Computed values

## VRh5Ir6 (Immm, No. 71)
r²SCAN results
states at the Fermi level: 0.96 per eV per atom

## BaPt4Ge (C2/m, No. 12)
r²SCAN results
states at the Fermi level: 0.33 per eV per atom

## WNiIr2 (Pmmm)
r²SCAN results
states at the Fermi level: 0.84 per eV per atom

## FeNi2Pd8 (C2/m, No. 12)
r²SCAN results
states at the Fermi level: 0.75 per eV per atom

## Y5AuGa2 (I4/mcm, No. 140)
r²SCAN results
states at the Fermi level: 0.68 per eV per atom

## Pt4GaSn (P4/mmm, No. 123)
r²SCAN results
states at the Fermi level: 0.32 per eV per atom

## La2Pd3ZnSi4 (P-4m2, No. 115)
r²SCAN results
states at the Fermi level: 0.34 per eV per atom

## Ca2La2RhPt2 (C2/m, No. 12)
r²SCAN results
states at the Fermi level: 0.60 per eV per atom

## CaCu2Si2 (I4/mmm, No. 139)
r²SCAN results
states at the Fermi level: 0.29 per eV per atom

## Ag3ReBr6Cl2 (C2/m, No. 12)
r²SCAN+rVV10 results
states at the Fermi level: 0.38 per eV per atom

## La4Ni3Bi8 (P-4m2, No. 115)
r²SCAN+rVV10 results
states at the Fermi level: 0.62 per eV per atom

## LaPdCuAl2 (P4/nmm)
r²SCAN results
states at the Fermi level: 0.67 per eV per atom

## 9R Li (R-3m)
r²SCAN results
states at the Fermi level: 0.46 per eV per atom

## CaAgAs (P21/m)
r²SCAN results
states at the Fermi level: 0.001 per eV per atom

## Ba6BiSe2Br3 (C2/m)
r²SCAN+rVV10 results
states at the Fermi level: 0.37 per eV per atom

## YNi4ZnSn2 (R-3m, No. 166)
r²SCAN results
states at the Fermi level: 0.55 per eV per atom

## Mg3NiPd2Ga3 (P-62m, No. 189)
r²SCAN results
states at the Fermi level: 0.33 per eV per atom

## BaHf2CuP4 (Cmcm)
r²SCAN results
states at the Fermi level: 0.31 per eV per atom

## Ca2RhIr2 (Immm, No. 71)
r²SCAN results
states at the Fermi level: 0.40 per eV per atom

## Sr8Au2In (C2/m)
r²SCAN results
states at the Fermi level: 0.71 per eV per atom

## Ag5Se2F (Cm, No. 8)
r²SCAN results
states at the Fermi level: 0.17 per eV per atom

## CuNi3Pd2Te8 (R3m, No. 160)
r²SCAN results
states at the Fermi level: 0.56 per eV per atom

## Ba2Ag5Sn3 (Ibam)
r²SCAN results
states at the Fermi level: 0.43 per eV per atom

## ScMgIn2 (P4/mmm)
r²SCAN results
states at the Fermi level: 0.31 per eV per atom

## Sc3CoSn3 (C2/m, No. 12)
r²SCAN results
states at the Fermi level: 0.63 per eV per atom

## La8RhPt2 (C2/m)
r²SCAN results
states at the Fermi level: 0.92 per eV per atom

## BaMgZn2Si2 (P-3m1, No. 164)
r²SCAN results
states at the Fermi level: 0.17 per eV per atom

## EuPdSn (Pnma)
r²SCAN results
states at the Fermi level: 0.66 per eV per atom

## Ni5Ga4Al (P4/mmm)
r²SCAN results
states at the Fermi level: 0.40 per eV per atom

## Ba2PdGa3Al4 (P-4m2, No. 115)
r²SCAN results
states at the Fermi level: 0.46 per eV per atom

## Mn13Ge2 (P-1)
r²SCAN results
states at the Fermi level: 0.52 per eV per atom

## YNiIn (P-62m, No. 189)
r²SCAN results
states at the Fermi level: 0.88 per eV per atom